formula; space group; case; method; remark; result
Ga2MnZn6; C2/m, no. 12; -; r2SCAN; -; bulk modulus B0 82 GPa
Ba3GeMgN4; Pnna, no. 52; -; r2SCAN; -; "energy above the convex hull 0.0 meV atom⁻¹; cohesive energy (E_coh) 4.20 eV atom⁻¹; volumetric mass density 5.63 g/cm^3"
V2MoNi; P4/mmm; at 6 GPa; v2-sregTM; -; "electronic density of states near the Fermi level (within about 0.2 eV) 1.243 states/eV per atom; average Fermi velocity 2.433 10⁵ m/s"
BaCe2K3O6; C2/m, no. 12; -; HSE06; -; highest Ce on-site moment magnitude within atom-centered spheres 0.89 μ_B
RhSr; Cmcm, no. 63; -; r2SCAN; -; "CIE L* 74; CIELAB a* 1; CIE 1976 b* coordinate -1; C* value in CIELAB color space 2"
Ga2O3; -; Zr migration by the interstitial mechanism, β-phase, charge +4; RPA+ on HSE06's orbitals; "In r2SCAN a form with the displaced host atom further from the guest, or the host further rearranged, lies up to 0.2 eV below the lowest compact form; r2SCAN's value in the smaller cell, where this and the later corrections are taken, differs from the larger cell's by 0.21 eV; this method missed its lab check"; diffusion barrier along [0 1 0] 1.43 eV
Br6NaTl2V; R-3, no. 148; -; r2SCAN+U+rVV10; -; "Bader volume averaged over Na sites 9.1 Å3; Bader volume averaged over Tl sites 32.4 Å3; Bader volume averaged over V sites 10.2 Å3; Bader volume averaged over Br sites 35.3 Å3"
GaInRh4Sc2; P4/mmm, no. 123; -; r2SCAN; -; "intraband plasma frequency Ωp 3.0 eV; Fermi velocity vF (rms) 0.61 ×10⁶ m/s; electronic density of states N(EF) for both spin directions 0.14 per eV per atom; electron-phonon interaction constant λel-ph 0.07; electron–phonon transport coupling constant λtr 0.07; λtr-weighted median phonon energy 18 meV"